Computed values

Rb6HgF12 [R-3] | r2SCAN meta-GGA | local magnetic moment on Hg -0.29 μB
monoclinic ZrMn<sub>2</sub>Tl<sub>3</sub>Se<sub>6</sub> [C2/m] | r2SCAN+rVV10 | local magnetic moment on Mn 4.26 μB | local magnetic moment on Zr 0.07 μB
FePd3Pt12 [P4/mmm] | r2SCAN meta-GGA | local magnetic moment on Fe 3.56 μB
rhombohedral gadolinium dichloride (GdCl<sub>2</sub>) [R3m] | r2SCAN+rVV10 | local magnetic moment on Gd 7.30 μB
cubic cesium hexafluorocobaltate(IV) (Cs<sub>2</sub>CoF<sub>6</sub>) [Fm-3m] | r2SCAN+U | local magnetic moment on Co 0.91 μB
monoclinic NpAcBa<sub>2</sub>N<sub>4</sub> [P2/m] | r2SCAN meta-GGA | local magnetic moment on Np 1.68 μB
hexagonal Co<sub>3</sub>Sc<sub>2</sub>Ge [P6<sub>3</sub>/mmc] | r2SCAN meta-GGA | local magnetic moment on Sc -0.33 μB | local magnetic moment on Co 1.64 μB
MnFe7(PO4)8 [Pm] | r2SCAN+U | local magnetic moment on Mn -3.29 μB
Ba8Ag3Au2 [Cmmm] | r2SCAN meta-GGA | local magnetic moment on Au 0.09 μB
tetragonal Sc<sub>8</sub>GeAs<sub>5</sub> [I-4] | r2SCAN meta-GGA | local magnetic moment on Ge -0.06 μB
tetragonal Na$_4$PuMo$_4$O$_{16}$ [I4$_1$/a] | r2SCAN+U | local magnetic moment on Pu 3.61 μB
Ca2FeRhO6 [P-1] | r2SCAN meta-GGA | local magnetic moment on Rh 0.75 μB
monoclinic Zn<sub>2</sub>La<sub>6</sub>N [P2<sub>1</sub>/c] | r2SCAN meta-GGA | local magnetic moment on Zn -0.09 μB
triclinic VHfMg<sub>2</sub>O<sub>6</sub> [P1] | r2SCAN+U | local magnetic moment on V 0.77 μB
tetragonal Pt<sub>9</sub>Pd<sub>2</sub>V [P4/mmm] | r2SCAN meta-GGA | local magnetic moment on V 1.34 μB | local magnetic moment on Pd -0.07 μB
monoclinic PuIBr [C2/m] | r2SCAN+rVV10 | local magnetic moment on Pu 5.29 μB | local magnetic moment on I -0.04 μB